Calculations on ζ-Mn2N (Pbcn) with r²SCAN yield a spectrally averaged (400–700 nm) volume-normalised absorption of a small nanosphere in water of 16.0 μm² per μm³.